DFT results

Formula, Symmetry, Method, Result
C10H6Br2O2, #14, r2SCAN+rVV10, "electrons per atom (filled shells, C 2p) 2.6; band centre from the valence band top (filled shells, C 2p) -4.76 eV; electrons per atom (filled shells, H 1s) 0.7; band centre from the valence band top (filled shells, H 1s) -5.59 eV; electrons per atom (filled shells, O 2p) 4.4; band centre from the valence band top (filled shells, O 2p) -3.96 eV"
CsK2SbF6, #146, DFT (r2SCAN), "electrons per atom (filled shells, Sb 5p) 1.2; band centre from the valence band top (filled shells, Sb 5p) -4.04 eV; electrons per atom (filled shells, F 2p) 5.7; band centre from the valence band top (filled shells, F 2p) -2.99 eV"
KAmW4O12 (potassium americium tungsten oxide), #123, r2SCAN+U, "electrons per atom (filled shells, W 5d) 3.3; band centre from the Fermi level (filled shells, W 5d) -6.00 eV; electrons per atom (filled shells, O 2p) 4.9; band centre from the Fermi level (filled shells, O 2p) -5.58 eV"
GdBiCu2O2Se2, #99, DFT (r2SCAN), "electrons per atom (filled shells, Se 4p) 4.9; band centre from the valence band top (filled shells, Se 4p) -3.50 eV"
Rh4Zn, I4/m, DFT (r2SCAN), "electrons per atom (filled shells, Rh 4d) 8.3; band centre from the Fermi level (filled shells, Rh 4d) -2.85 eV; electrons per atom (filled shells, Zn 3d) 10; band centre from the Fermi level (filled shells, Zn 3d) -7.12 eV"
intermetallic Nb5Mo4Pd, #123, DFT (r2SCAN), "electrons per atom (filled shells, Nb 4d) 4.1; band centre from the Fermi level (filled shells, Nb 4d) -2.33 eV; electrons per atom (filled shells, Mo 4d) 5.3; band centre from the Fermi level (filled shells, Mo 4d) -2.15 eV; electrons per atom (filled shells, Pd 4d) 9.1; band centre from the Fermi level (filled shells, Pd 4d) -4.03 eV"
intermetallic Mg3AgAu6, #11, DFT (r2SCAN), "electrons per atom (filled shells, Ag 4d) 9.9; band centre from the Fermi level (filled shells, Ag 4d) -4.81 eV; electrons per atom (filled shells, Au 5d) 9.8; band centre from the Fermi level (filled shells, Au 5d) -4.76 eV"
C4H3Br3N2, #2, r2SCAN+rVV10, "electrons per atom (filled shells, Br 4p) 4.9; band centre from the valence band top (filled shells, Br 4p) -3.24 eV"
Pd3BiSb (palladium bismuth antimonide), #12, DFT (r2SCAN), "electrons per atom (filled shells, Pd 4d) 9.4; band centre from the Fermi level (filled shells, Pd 4d) -3.07 eV; electrons per atom (filled shells, Bi 6s) 1.8; band centre from the Fermi level (filled shells, Bi 6s) -10.91 eV; electrons per atom (filled shells, Bi 6p) 3.1; band centre from the Fermi level (filled shells, Bi 6p) -3.38 eV"
CsK2IBr4, C2/c, r2SCAN+rVV10, "electrons per atom (filled shells, Cs 5p) 6.0; band centre from the valence band top (filled shells, Cs 5p) -7.24 eV; electrons per atom (filled shells, K 3p) 6.0; band centre from the valence band top (filled shells, K 3p) -12.49 eV; electrons per atom (filled shells, I 5p) 4.8; band centre from the valence band top (filled shells, I 5p) -1.69 eV"
K3CeU2Te6 (potassium cerium uranium telluride), #12, r2SCAN+rVV10, "electrons per atom (filled shells, U 5f) 3.2; band centre from the valence band top (filled shells, U 5f) -0.27 eV; electrons per atom (filled shells, Te 5s) 1.7; band centre from the valence band top (filled shells, Te 5s) -11.05 eV; electrons per atom (filled shells, Te 5p) 4.7; band centre from the valence band top (filled shells, Te 5p) -2.66 eV"
HfFeIrAl, F-43m, DFT (r2SCAN), "electrons per atom (filled shells, Al 3p) 2.4; band centre from the valence band top (filled shells, Al 3p) -3.70 eV"
NaLi2NpBr6 (sodium lithium neptunium bromide), #146, r2SCAN+U, "electrons per atom (filled shells, Np 6d) 1.7; electrons per atom (filled shells, Np 5f) 4.2; band centre from the valence band top (filled shells, Np 5f) -0.35 eV; electrons per atom (filled shells, Br 4p) 5.5; band centre from the valence band top (filled shells, Br 4p) -2.38 eV"
Ca2LaGaO, P4/mmm, DFT (r2SCAN), "electrons per atom (filled shells, La 5d) 2.2; band centre from the Fermi level (filled shells, La 5d) -2.23 eV; electrons per atom (filled shells, La 4f) 0.2; band centre from the Fermi level (filled shells, La 4f) -2.77 eV; electrons per atom (filled shells, Ga 4s) 1.4; band centre from the Fermi level (filled shells, Ga 4s) -5.73 eV"
Ba5Ge4 (barium germanide), #12, DFT (r2SCAN), "electrons per atom (filled shells, Ba 5p) 6.0; band centre from the Fermi level (filled shells, Ba 5p) -14.27 eV; electrons per atom (filled shells, Ge 4s) 1.6; band centre from the Fermi level (filled shells, Ge 4s) -7.87 eV; electrons per atom (filled shells, Ge 4p) 3.7; band centre from the Fermi level (filled shells, Ge 4p) -1.74 eV"
intermetallic YNi5Ga7, #44, DFT (r2SCAN), "electrons per atom (filled shells, Ga 4p) 2.3; band centre from the Fermi level (filled shells, Ga 4p) -4.10 eV"